Within rSCAN, Zr2Sn2PtS10 [P-3m1] is found to have a m_h* (harmonic average over directions) of 1.949 mₑ.
AlLuH6 [R-3m, No. 166] (P = 4 GPa) was studied in r2SCAN+D4 (remark: doubtful), where its m_h* (harmonic average over directions) equals 0.454 mₑ.
Sn3GeO8 [C222, No. 21] was studied in DFT-PBEsol (remark: doubtful), where its m_h* (harmonic average over directions) equals 3.028 mₑ.
Within DFT (r2SCAN), CuAu-ordered GaAlN2 [P-4m2] (at 8 GPa) is found to have a m_h* (harmonic average over directions) of 0.567 mₑ.
Within GLLB-SC, C6H6N2O4S [Cc] (remark: doubtful) is found to have a m_h* (harmonic average over directions) of 3.232 mₑ.
Zn2Hg2MgSe5 [C2221, No. 20] was studied in DFT-PBEsol (remark: doubtful: the gap is so narrow that the bands may be inverted), where its m_h* (harmonic average over directions) equals 0.103 mₑ.
Within DFT-PBEsol, Li2SiSe3 [Cc, No. 9] (remark: doubtful) is found to have a m_h* (harmonic average over directions) of 0.635 mₑ.
Within DFT (LDA), Ti2PbSnO6 [I4mm, No. 107] (remark: doubtful: it relaxed to a cell whose proportions differ from the given one's by over 8%) is found to have a m_h* (harmonic average over directions) of 0.498 mₑ and an alloy formation enthalpy from the P4mm parent compounds PbTiO3 and SnTiO3 of 0.660 meV/atom.
Within BLYP, ZnMg5Se3Te3 [P3m1, No. 156] (biaxially strained by -0.75% in the (11-20) plane) is found to have a m_h* (harmonic average over directions) of 0.383 mₑ, a strain energy per atom of 0.699 meV/atom and an average in-plane normal stress (+ tensile, − compressive) of -0.474 GPa.
Within mBJ, InCdPSe [R3m, No. 160] is found to have a m_h* (harmonic average over directions) of 0.290 mₑ.
Within vdW-DF2, alpha-KrF2 [I4/mmm] (at 2 GPa) (remark: doubtful) is found to have a m_h* (harmonic average over directions) of 3.098 mₑ.
Within EV93, BiLiO2 [P21/m, No. 11] (remark: doubtful) is found to have a m_h* (harmonic average over directions) of 1.522 mₑ.
FeTeCl7 [P1, No. 1] (P = 2 GPa) was studied in DFT (LDA) (remark: doubtful), where its m_h* (harmonic average over directions) equals 3.983 mₑ.
4H-GeC [P63mc, No. 186] (-3% uniaxial deformation along [0001]) was studied in DFT (r2SCAN), where its m_h* (harmonic average over directions) equals 0.375 mₑ, its strain energy per atom equals 16.25 meV/atom and its uniaxial stress (+ tensile, − compressive) equals -14.80 GPa.
ZnSiP2 [C2, No. 5] was studied in r2SCAN-L, where its m_h* (harmonic average over directions) equals 0.307 mₑ. In experiments on ZnSiP2 (I-42d), the hole mass is 0.4 m_e.
Within hybrid DFT (HSE06), WLi3O3F3 [R3, No. 146] (remark: doubtful) is found to have a m_h* (harmonic average over directions) of 3.479 mₑ.